Q: What does r2SCAN with HSE06's shift give for non-crystalline Si0.51Ca0.49O1.51 (remark: a learned potential made the glass)?
A: The calculated Tauc gap is 6.295 eV and the refractive index at 633 nm is 1.644.

Task: estimate the r2SCAN with HSE06's shift result for amorphous Si65Sr35 oxide (remark: a learned potential made the glass).
Answer: calculated Tauc gap 6.22 eV and refractive index at 633 nm 1.586

Q: What does r2SCAN with HSE06's shift give for non-crystalline Si0.47Al0.32B0.21OxNy (N/(N+O) = 0.05) (remark: a learned potential made the glass)?
A: The calculated Tauc gap is 6.567 eV and the refractive index at 633 nm is 1.536.

Task: estimate the r2SCAN with HSE06's shift result for non-crystalline Hf0.81Ti0.19O2 (remark: a learned potential made the glass).
Answer: calculated Tauc gap 4.489 eV and refractive index at 633 nm 2.154

Task: estimate the r2SCAN with HSE06's shift result for non-crystalline Ti0.54Hf0.37Zr0.09O2 (remark: a learned potential made the glass).
Answer: calculated Tauc gap 4.118 eV and refractive index at 633 nm 2.281

Task: estimate the r2SCAN with HSE06's shift result for non-crystalline Ta0.83Bi0.17O2.33 (remark: a learned potential made the glass).
Answer: calculated Tauc gap 4.513 eV and refractive index at 633 nm 2.147

Q: What does r2SCAN with HSE06's shift give for non-crystalline As6Ge11Sb12Te71 (remark: a learned potential made the glass; this method failed a lab check: Tauc gap, between like materials)?
A: The calculated Tauc gap is 0.549 eV.

Task: estimate the r2SCAN with HSE06's shift result for non-crystalline Ti0.35Al0.34Hf0.31O1.83 (remark: a learned potential made the glass).
Answer: calculated Tauc gap 4.234 eV and refractive index at 633 nm 2.077